Computed values

Within GGA-PBE, TaWSi₂ in P4/mmm is found to have a unit cell volume of 65.80 Å³ and a number of atoms in the cell of 4.